Computed values

With r2SCAN, we obtain for Ga3Ir2La3 (C2/m, no. 12) an imaginary part of the interband dielectric function at 3 eV of 12 and an imaginary part of the interband dielectric function at 5 eV of 8.5. With r²SCAN+U and HSE06, we obtain for Mn3OF5 (C2/m, no. 12) an ε_inf of 2.97, an ionic dielectric constant of 5.50, a refraction index of 1.72, an optical birefringence of 0.283, a R (below Eg) of 0.071 and a clamped-ion polarisability of 10.6 Å³ per formula unit. Calculations on Sn4AgCo (C2/c, no. 15) with r2SCAN yield a N(EF) including spin-orbit coupling of 0.46 per eV per atom. Calculations on ZnAlON (Pca21) with r2SCAN yield a static relative permittivity of 8.4. Calculations on a (1 1 0) slab of Ni2SrKH6 (Fm-3m, no. 225) with r2SCAN yield a surface energy σ of 0.62 J m-2. Calculations on Al migration by the interstitial mechanism in YF3 (Pnma) (orthorhombic, charge +3) with r2SCAN yield a migration barrier along [0 1 0] of 2.19 eV and an upper limit of the migration energy for three-dimensional diffusion of 2.50 eV. Calculations on Rh5Ba2Ge4 (Fmmm, no. 69) with r2SCAN yield an imaginary part of the interband dielectric function at 3 eV of 9.7 and an imaginary part of the interband dielectric function at 5 eV of 6.4. With r2SCAN, we obtain for Ca2CoPt3Si4 (P-4m2) an E_f of -0.90 eV/atom. With r2SCAN, we obtain for W2Zr (Fd-3m, no. 227) (remark: without LO-TO splitting) a highest optical phonon frequency at Γ of 257 cm-1. Calculations on Li6GdB3O9 (P21/c, no. 14) with r2SCAN yield a NN B–O separation of 1.35 Å, a NN Li–O separation of 1.85 Å and a NN Gd–O separation of 2.32 Å. Calculations on a (10-14) slab of MoTeSe (P-6m2, no. 187) with r²SCAN+rVV10 (remark: may be polar) yield a surface energy σ of 0.84 J m-2. Calculations on a two-dimensional crystal of BiSbTe3 (Pmn21, no. 31) (1 layer) with rVV10 yield an E_f of 0.00 eV/atom.